DFT results

Crystal & Space group & Method & Net magnetic moment [μB per formula unit] \\
\hline
Sc$_{2}$Ru$_{3}$Zn & R$\bar{3}$m & DFT-r2SCAN & 1.59 \\